TaWB2 (space group P21/m), (210) surface by r2SCAN meta-GGA (remark: on (210), next to Ta) → r2SCAN N2(g) dissociative chemisorption barrier 0.64 eV
Ti3W3C5N (space group P63mc, #186), (10-10) slab by r2SCAN meta-GGA (remark: on (10−10), nearest to W) → r2SCAN N2(g) dissociative chemisorption barrier 0.05 eV